Computed values

1. Mn2GeO4 in Pnma: r2SCAN+U magnetic moment per formula unit 0.00 μB